With SevenNet-0 (machine-learned potential), we obtain for TaWMo (Amm2) a volume of the unit cell of 200.8 Å³ and a number of formula units Z of 4.
Calculations on nickel oxide (Ni4O5) (Cmcm, #63) with DFT-r2SCAN (remark: doubtful) yield a unit cell volume (36 atoms) of 321.8 Å³ and a volume per atom of 8.939 Å³.
Calculations on tin(II) bromide (Pnma, #62) with r2SCAN+rVV10 yield a unit cell volume (12 atoms) of 375.1 Å³ and a volume per atom of 31.26 Å³.
Calculations on LaScPtCoZn4 (Amm2, #38) with DFT-r2SCAN yield a volume of the unit cell (16 atoms) of 286.3 Å³ and a volume per atom of 17.90 Å³.
With r2SCAN+rVV10, we obtain for TlRuO4Cl (C2/m) a volume of the conventional unit cell (Z = 4) of 528.1 Å³.
With r2SCAN+rVV10, we obtain for potassium indium bromide (K5InBr6) (C2/m, #12) a volume of the conventional unit cell of 841.9 Å³ and a number of atoms in the cell of 24.
Calculations on zinc selenide with DFT-PBE yield a unit-cell volume of 187.8 Å³ and a number of formula units Z of 4.
Calculations on rubidium yttrium mercury sulfide (RbYHgS3) (Cmcm, #63) with r2SCAN+rVV10 yield a unit cell volume (Z = 4) of 637.7 Å³ and a volume per atom of 26.57 Å³.